| compound | space group | functional | remark | result |
|---|---|---|---|---|
| At2 Ge1 Sc2 | R-3m, no. 166 | r2SCAN+rVV10 shifted to the HSE06 gap | - | calculated absorption threshold measured from the band-gap energy 0.87 eV; photon energy at which the direct absorption coefficient reaches 10 μm⁻¹ 1.30 eV; η_max of an ideal 0.5 μm thick solar cell (direct transitions only) 4.7 % |
| melt-quenched amorphous hafnium silicon oxynitride (Hf0.95Si0.05O0.8N0.8) | - | r2SCAN+rVV10 | a learned potential made the glass | constant-volume specific heat (harmonic approximation, 500 K) 0.295 J g⁻¹ K⁻¹; constant-volume specific heat (harmonic approximation, 600 K) 0.305 J g⁻¹ K⁻¹ |
| Ni(NH2SO3)2·4H2O | P-1, no. 2 | r2SCAN+U+rVV10 | - | formation energy from the elements -1.1 eV/atom |
| Bi1 In1 Mo1 O6 | P-31c, no. 163 | DFT (r2SCAN) | - | per-atom electron population of the occupied In(5p) states 0.7; band center ε_5p − E_VBM of occupied In states -4.21 eV; per-atom electron population of the occupied Mo(4d) states 3.3; band center ε_4d − E_VBM of occupied Mo states -5.07 eV; per-atom electron population of the occupied O(2p) states 4.9; band center ε_2p − E_VBM of occupied O states -3.15 eV |